Compound; Space group; Theory; Remark; Formation energy per atom [eV atom⁻¹]
Zr4MnFe3; P4/mmm; DFT-r2SCAN; -; -0.02
Rh2Zn4GeSi; P-6m2; SOGGA; -; -0.39
CaAg2SnS4; I-42m; r2SCAN+rVV10; -; -0.79
CsCrSe2; R-3m; MACE-MPA-0 (machine-learned potential); -; -0.75
Ta6FeBi2; P-62m; r2SCAN+rVV10; -; 0.31
CaCrH6; R-3; DFT-PBEsol; -; 0.01
SrLaAlO4; I4mm; RPA@r2SCAN; -; -3.48
ErYO2(CN2); P3m1; DFT-r2SCAN; -; -2.43
SrMg5Ge3; Pnma; DFT-r2SCAN; -; -0.43
K3AgMn2Br9; P-3m1; r2SCAN+U+rVV10; -; -1.34
Mg4ZnS2TeSe2; Cm; optB88-vdW; doubtful: it includes the strain energy of another functional's geometry; -1.24
Hf2PtGa2; P4/mbm; DFT-r2SCAN; -; -0.84